First-principles data

r²SCAN run on Hf3Si2N6 [R-3m, no. 166] finished: unit cell volume (hexagonal axes) = 372.2 Å³, number of formula units Z = 3, volume per atom = 11.28 Å³
GGA-PBEsol run on CdMgSTe [P3m1, no. 156] finished: unit cell volume = 114.2 Å³, number of formula units Z = 1, volume per atom = 28.54 Å³